Simulation summary

At the Boltzmann equation in the hybrid HSE06 level, CaNiCo2O6 in Cmcm shows a share of the lattice thermal conductivity that is tunnelling between modes at 300 K by the Boltzmann equation in HSE06 of 1.00 %, a ratio of the best direction's lattice thermal conductivity to the worst's at 300 K by the Boltzmann equation in HSE06 of 6.64, a lattice thermal conductivity in its worst direction at 300 K by the Boltzmann equation in HSE06 of 8.67 W/(m K), a mean width of the phonons, as a share of their frequency, at 300 K by the Boltzmann equation in HSE06 of 0.40 % and a mean lattice thermal conductivity in HSE06 at 300 K of 38.9 W/(m K).
According to Boltzmann equation in the hybrid HSE06, Ge1 P2 Pt2 S1 in No. 6 has a share of the lattice thermal conductivity that is tunnelling between modes at 300 K by the Boltzmann equation in HSE06 of 0.04 %, a ratio of the best direction's lattice thermal conductivity to the worst's at 300 K by the Boltzmann equation in HSE06 of 1.48, a lattice thermal conductivity in its worst direction at 300 K by the Boltzmann equation in HSE06 of 47.66 W/(m K), a mean width of the phonons, as a share of their frequency, at 300 K by the Boltzmann equation in HSE06 of 0.21 % and a mean lattice thermal conductivity in HSE06 at 300 K of 57.0 W/(m K).